DFT results

Be2Fe2GeSiO8 (space group #146)
functional: r2SCAN+U, quasi-harmonic to first order
mean linear thermal expansion at 300 K by r2SCAN+U: 1.8 10⁻⁶/K
mean linear thermal expansion from 300 to 1000 K by r2SCAN+U: 3.7 10⁻⁶/K
mean Grüneisen parameter at 300 K by r2SCAN+U: 0.32
thermal pressure coefficient at 300 K by r2SCAN+U: 0.79 MPa/K